DFT results

- Zn5SeS4 (I-4m2): r2SCAN static dielectric constant ε_0 8.7
- SrGeSeO6 (P312, trigonal), in the SrGeTeO6 lattice: PBEsol static dielectric constant ε_0 12.3
- CaLaPTe (R3m, rhombohedral): r²SCAN and r²SCAN+rVV10 static dielectric constant ε_0 17.4
- YAuO3 (P21/m): r2SCAN static dielectric constant ε_0 12.4
- moissanite-6H (SiC): r2SCAN static dielectric constant ε_0 9.9; vs expt.: static permittivity = 9.7 (6H)
- SnH5C2PO3 (Cc, monoclinic): r²SCAN and r²SCAN+rVV10 static dielectric constant ε_0 5.8
- ordered Mg0.75Cd0.25S (R-3m, rhombohedral): r2SCAN static dielectric constant ε_0 17.5
- Cs3HgI5 (Pbca, orthorhombic): r²SCAN+rVV10 static dielectric constant ε_0 6.6
- SmTaO4 (P2/c, monoclinic): r2SCAN static dielectric constant ε_0 15.1
- K2TeS2 (Cmc21, orthorhombic): PBEsol (remark: doubtful) static dielectric constant ε_0 15.6
- InGaAlBAs3N (P1): PBEsol (remark: doubtful) static dielectric constant ε_0 19.2
- TiF3 (C2/c, monoclinic): r²SCAN+U and HSE06 static dielectric constant ε_0 6.6
- Na4AuBr2Cl (P2/m, monoclinic): r2SCAN static dielectric constant ε_0 6.9
- Sr3BiP (Pnma, orthorhombic): r²SCAN and r²SCAN+rVV10 static dielectric constant ε_0 17.6
- MnHfTiO6 (P42nm, tetragonal): r²SCAN+U and HSE06 static dielectric constant ε_0 38.4
- ZrO2 (Pnma): r2SCAN static dielectric constant ε_0 17.3; vs expt.: ZrO2 (phase not stated): static permittivity = 25 (approximate value)